Compound  Symmetry  Case  Theory  Remark  Result  lab value
Ba4CoNi3S8  Amm2, #38  -  DFT (r2SCAN)  -  mean atoms-in-molecules (AIM) basin volume for Ba 25.8 Å³; mean atoms-in-molecules (AIM) basin volume for Ni 11.4 Å³; mean atoms-in-molecules (AIM) basin volume for Co 11.3 Å³; mean atoms-in-molecules (AIM) basin volume for S 26.6 Å³  -
Sr2Pd3PtSi4  P-4m2  -  DFT (r2SCAN)  -  formation energy -0.79 eV/atom  -
CMnMo3  P4/nmm, #129  -  DFT (r2SCAN)  -  magnetic moment 0.00 μ_B/atom  -
GaNb2  P4_2/mnm, #136  -  DFT (r2SCAN)  -  interband imaginary permittivity ε″ at 0.5 eV 112; interband imaginary permittivity ε″ at 0.75 eV 89; interband imaginary permittivity ε″ at 1 eV 60; interband imaginary permittivity ε″ at 1.25 eV 42; interband imaginary permittivity ε″ at 1.5 eV 36; interband imaginary permittivity ε″ at 2 eV 25  -
Ru7W  P-6m2, #187  -  DFT (r2SCAN)  -  root-mean-square displacement of W along one axis at 0 K 0.026 angstrom; root-mean-square displacement of Ru along one axis at 0 K 0.030 angstrom  -
Te2W  P6_3/mmc, #194  temperature: 300, grain: 50  Boltzmann equation in PET-OMAD, on a structure that the potential relaxed and DFT didn't  -  average κ_L at 300 K (MLIP, BTE) 20.97 W/(m K); lattice thermal conductivity (LTC) along the highest-LTC direction, MLFF-based BTE, 300 K 30.79 W/(m K); κ_L along the lowest-κ direction at 300 K (MLIP, BTE) 1.33 W/(m K); max/min LTC anisotropy at 300 K (MLIP-BTE) 23.24; mean lattice contribution to the thermal conductivity at 300 K with all elements monoisotopic (Boltzmann equation, machine-learnt potential) 21.87 W/(m K); mean frequency-normalised phonon linewidth at 300 K from MLIP-based Boltzmann transport 0.33 %  -
3R-MoSe2  -  -0.75% uniaxial strain along [11-20]  PBEsol on HSE06 bands with spin–orbit coupling  -  300 K electron mobility averaged over x, y and z 179.4 cm²/(V s); electron mobility μ_e in the loading direction at T = 300 K 164.6 cm²/(V s); average electron mobility perpendicular to the stress at 300 K 186.9 cm²/(V s); μ_h (300 K, directional average) 176.4 cm²/(V s); hole mobility parallel to the applied stress at 300 K 198.0 cm²/(V s)  MoSe2 (P63/mmc): electron mobility 15 cm²/(V s) (298 K, n-type)
Ga4Pt6Sr  P-6m2, #187  -  DFT (r2SCAN)  -  mean atoms-in-molecules (AIM) basin volume for Sr 16.7 Å³; mean atoms-in-molecules (AIM) basin volume for Pt 20.1 Å³; mean atoms-in-molecules (AIM) basin volume for Ga 11.7 Å³  -
AgO13Sb5  Cmcm, #63  -  DFT (r2SCAN)  -  F_vib including zero-point energy at 50 K 71 meV/atom; F_vib including zero-point energy at 100 K 70 meV/atom; F_vib including zero-point energy at 200 K 60 meV/atom; F_vib including zero-point energy at 298 K 44 meV/atom; F_vib including zero-point energy at 600 K -42 meV/atom; F_vib including zero-point energy at 1000 K -210 meV/atom  -
Ba6O8Sn  Fm-3m, #225  +3% biaxial strain in the (001) plane  hybrid DFT (HSE06)  -  calculated E_g 2.74 eV  -
monoclinic O2Zr  -  Al-N pair (AlZr–NO)  hybrid DFT (HSE06)  the host may rearrange around Al_Zr–N_O(0)  binding energy E_b (neutral pair from neutral constituents, energy released on pairing) 2.32 eV  -
AlBa2O6W  I4/mmm, #139  -  r2SCAN+U  -  ratio of bulk modulus to shear modulus 1.93; longitudinal wave speed c_L 6.21 km s⁻¹; S-wave velocity V_S 3.44 km s⁻¹; mean acoustic wave velocity 3.83 km s⁻¹; θ_D 490 K; minimum lattice thermal conductivity 1.3 W/(m K)  -
amorphous Sb-S-Ge (37 at.% S and 5 at.% Ge, balance Sb)  -  -  r2SCAN+rVV10  a learned potential made the glass; this method failed its lab check; its conductivities tend to be low  AF thermal conductivity at 300 K 0.163 W/(m K); 300 K thermal diffusivity 0.121 mm²/s  -
Pt2SO  Fmmm  -  PET-OMAD-S (machine-learned potential)  -  modulus of rigidity (Hill average) 31.39 GPa; Young's modulus (Voigt–Reuss–Hill average) 87.96 GPa; maximum phonon frequency at Γ (simulation cell) 524.7 cm⁻¹; ΔH_mix relative to PtS (P42/mmc) and PtO (P42/mmc) 63.20 meV/atom; Poisson's ratio from the Hill-averaged bulk and shear moduli 0.401; polycrystalline longitudinal sound velocity 3.985 km s⁻¹  -
NiPd2Te4  C2/m  -  DFT (r2SCAN)  -  ρλ along the worst axis 19.9 ×10⁻¹⁶ Ω m²  -
As2Ba2Cd  Cmc2_1, #36  -  r2SCAN and r2SCAN+rVV10  -  ε_∞ 9.44; lattice contribution to the permittivity ε_latt 7.63; RI 3.07; birefringence 0.060; reflectivity below the band gap 0.259; α_el 28.4 Å³ per formula unit  -
LiH2I  P21/m  -  rev-vdW-DF2  without LO-TO splitting  maximum zone-center phonon frequency (no LO-TO splitting) 4311 cm⁻¹  -
Ca2Cl8MnNa  P2/m, #10  -  r2SCAN+U+rVV10  -  formation energy -2.09 eV/atom  -
Ce3Rb4S8Sm  R-3m, #166  -  r2SCAN+rVV10  -  in-plane (ab) electron effective mass 1.1 m₀; effective electron mass in the c direction 1.0 m₀  -
AlB4Nb3  Pmmm, #47  -  DFT (r2SCAN)  -  formation energy -0.69 eV/atom  -
Y3AlO  Pm-3m  -  DFT (r2SCAN)  -  volume 21.0 Å³ per atom  -
SrMg2RuGa  P4/mmm  -  DFT (r2SCAN)  -  ρλ along the worst axis 24.9 ×10⁻¹⁶ Ω m²  -
Ba3O9Tl2U  P-3m1, #164  -  DFT (r2SCAN)  -  m*_DOS (electrons) 14 m₀; effective density of states in the conduction band at 300 K 1.3e+21 cm^-3; CB1–CB2 separation 0.02 eV; m_h* 1.1 m₀; valence-band density-of-states effective mass 2.6 m₀; effective density of states in the valence band at 300 K 1e+20 cm^-3  -
Hg3S4Zn  P-43m, #215  -  HSE06 with spin–orbit coupling  -  Seebeck coefficient at zero doping and T = 600 K -617 μV K⁻¹; Seebeck coefficient at zero doping and T = 900 K -384 μV K⁻¹  -